With r2SCAN, harmonic, at constant volume, we obtain for lithium monoboride (LiB) (space group P63/mmc) a r²SCAN-calculated harmonic lattice heat capacity Cv at 298 K of 34.8 J/(mol K).

With r2SCAN+rVV10, harmonic, at constant volume, we obtain for Li2CdBr4 (space group Pmn21) a r²SCAN-calculated harmonic lattice heat capacity Cv at 298 K of 163.1 J/(mol K).

Calculations on Rh2As (space group Fm-3m) with r2SCAN, harmonic, at constant volume yield a r²SCAN-calculated harmonic lattice heat capacity Cv at 298 K of 69.6 J/(mol K).

With r2SCAN, harmonic, at constant volume, we obtain for thorium monotelluride (ThTe) (space group Pm-3m) a r²SCAN-calculated harmonic lattice heat capacity Cv at 298 K of 49.0 J/(mol K).

Calculations on Pa3Ir3Sb4 (space group I-43d) (element: Sb) with r2SCAN, harmonic, at constant volume yield a r²SCAN-calculated harmonic lattice heat capacity Cv at 298 K of 242 J/(mol K).

With r2SCAN, harmonic, at constant volume, we obtain for wurtzite-derived beryllium silicon nitride (BeSiN2) (element: Be) a r²SCAN-calculated harmonic lattice heat capacity Cv at 298 K of 50.0 J/(mol K).

Calculations on half-Heusler TiIrSb (element: Sb) with r2SCAN, harmonic, at constant volume yield a r²SCAN-calculated harmonic lattice heat capacity Cv at 298 K of 69.6 J/(mol K).

With r2SCAN, harmonic, at constant volume, we obtain for K3Ca2La3S8 (space group R-3m) (element: Ca) a r²SCAN-calculated harmonic lattice heat capacity Cv at 298 K of 378 J/(mol K).